RaAg2GeS4 (No. 23); DFT (r2SCAN); unit-cell volume: 398.9 Å³; number of atoms in the cell: 16
ZnSn2F6 (No. 146); HSE06+D3; unit cell volume (hexagonal axes): 453.1 Å³; number of atoms in the cell: 27; volume per atom: 16.78 Å³
TiMgGa (No. 194); PET-MAD-S 1.6 (machine-learned potential); cell volume V: 102.5 Å³; number of formula units Z: 2
MgSnBr6 (No. 148); DFT-PBEsol (remark: doubtful: it relaxed to a cell whose proportions differ from the given one's by over 8%); volume of the conventional unit cell (hexagonal axes, Z = 3): 671.9 Å³
Nb4Tc2O17 (No. 150); DFT (r2SCAN); cell volume (Z = 1): 357.7 Å³
Hg4SSeTe2 (No. 156); DFT-PBE; cell volume V: 262.4 Å³; number of formula units Z: 1
ErCoMnSi2 (No. 119); SevenNet-0 (machine-learned potential) (remark: not the ground state); unit cell volume (Z = 2): 150.1 Å³
Co4B3 (No. 15); PET-OMat-S (machine-learned potential); unit cell volume (Z = 4): 231.5 Å³
TiTa2B4 (No. 71); rMS-RPBEl; volume of the conventional unit cell: 141.9 Å³; number of atoms in the cell: 14; volume per atom: 10.14 Å³
K-phase YSiO2N (No. 15); DFT (r2SCAN); unit cell volume: 1559 Å³; number of atoms in the cell: 120
In24VSi11S36 (No. 1); DFT (r2SCAN); cell volume: 1925 Å³; number of formula units Z: 1
NbWMo2 (No. 65); DFT-PBEsol; unit cell volume: 127.1 Å³; number of formula units Z: 2
Si4Ge3Sn (No. 160); HSE12; volume of the conventional unit cell (hexagonal axes): 543.2 Å³; number of formula units Z: 3; volume per atom: 22.63 Å³
Mg4SSe3 (No. 31); DFT (r2SCAN); unit cell volume: 403.7 Å³; number of formula units Z: 2
BaCaAu4O8 (No. 82); hybrid DFT (HSE06); volume of the unit cell (28 atoms): 396.2 Å³
Cd6HgTe7 (No. 160); DFT (r2SCAN); volume of the conventional unit cell (hexagonal axes, Z = 3): 1482 Å³
Sn2Ge3Si3 (Pm); DFT (LDA); cell volume V: 192.7 Å³; number of atoms in the cell: 8; volume per atom: 24.08 Å³
DyCuOSe (No. 129); CHGNet 0.3.0 (machine-learned potential) (remark: not the ground state); volume of the unit cell (Z = 2): 134.5 Å³
Ca2Mg2Si3Ge3 (No. 6); DFT (r2SCAN); volume of the unit cell: 230.9 Å³; number of formula units Z: 1
CuHgSeCl (Pbam); DFT (r2SCAN); cell volume V (16 atoms): 384.5 Å³
Sr3Ga2O6 (No. 148); PBE0; unit cell volume (hexagonal axes): 1606 Å³; number of formula units Z: 9
Y2CdSe4 (No. 156); DFT-PBEsol; unit cell volume (Z = 1): 228.9 Å³
Na2ZnSnO4 (I-4); r²SCAN+rVV10; conventional cell volume (Z = 2): 219.5 Å³; volume per atom: 13.72 Å³
ZnCd3O4 (No. 221); DFT (r2SCAN); cell volume V: 98.69 Å³; number of atoms in the cell: 8; volume per atom: 12.34 Å³
tetragonal barium peroxide (No. 139); OFR2; volume of the unit cell (Z = 2): 96.72 Å³
Mg4S2SeTe (No. 121); SevenNet-l3i5 (machine-learned potential); conventional cell volume: 424.2 Å³; number of formula units Z: 2; volume per atom: 26.52 Å³
Cs2SeCl4Br2 (I4/mmm); DFT-PBEsol; unit cell volume: 563.8 Å³; number of formula units Z: 2; volume per atom: 31.32 Å³
Ni3CuGa2 (No. 164); DFT (r2SCAN); cell volume (Z = 2): 138.4 Å³
RbNaLi2O2 (No. 129); DFT (r2SCAN); cell volume (12 atoms): 157.2 Å³
RbY5Te14 (No. 11); r²SCAN+rVV10; unit cell volume (40 atoms): 1298 Å³
Ag4SeS (P4mm); DFT (r2SCAN); unit cell volume (6 atoms): 141.2 Å³
Cr3CAs (No. 63); DFT (r2SCAN); volume of the unit cell (Z = 4): 251.6 Å³; volume per atom: 12.58 Å³